formula & symmetry & theory & volume of the conventional unit cell (12 atoms) [Å³] \\
\hline
WHf2ReS5Se3 & Pm & PBE+D3(BJ) & 240.5 \\